Simulation summary

1. InB5As6 (space group No. 38): rev-vdW-DF2 volume of the conventional unit cell (Z = 2) 476.2 Å³, volume per atom 19.84 Å³
2. Nb3Mn3GeSiB (space group No. 174): r²SCAN volume of the conventional unit cell (9 atoms) 123.8 Å³, volume per atom 13.75 Å³